Task: estimate the r2SCAN meta-GGA result for Ni₃Mn₂P (R3̄m).
Answer: field gradient Vzz (Mn) -4.40 ×10²¹ V/m², field gradient's asymmetry (Mn) 0.00, quadrupole coupling size (Mn) 35.1 MHz, highest NQR line (Mn) 10.5 MHz, field gradient Vzz (Ni) 4.57 ×10²¹ V/m² and field gradient's asymmetry (Ni) 0.98

Q: What does r2SCAN meta-GGA give for Mg7Ga5Sn (Imm2)?
A: The field gradient Vzz (Sn) is 5.64 ×10²¹ V/m² and the field gradient's asymmetry (Sn) is 0.08.

Task: estimate the r2SCAN meta-GGA result for Ba2PdSi (Amm2).
Answer: field gradient Vzz (Pd) -16.8 ×10²¹ V/m², field gradient's asymmetry (Pd) 0.05, quadrupole coupling size (Pd) 267 MHz, highest NQR line (Pd) 80.2 MHz, field gradient Vzz (Si) -1.65 ×10²¹ V/m² and field gradient's asymmetry (Si) 0.42

Task: estimate the r2SCAN meta-GGA result for AuPtNi₂ (P4/mmm).
Answer: field gradient Vzz (Ni) 1.88 ×10²¹ V/m², field gradient's asymmetry (Ni) 0.00, quadrupole coupling size (Ni) 7.35 MHz and highest NQR line (Ni) 3.67 MHz